First-principles data

compound; space group; theory; result
CdHg₄STe₄; #44; PET-MAD-S 1.6 (machine-learned potential); "cell volume 667.4 Å³; number of formula units Z 2"
Pa2GeTe; R-3m; r2SCAN+rVV10; cell volume (hexagonal axes, Z = 3) 318.1 Å³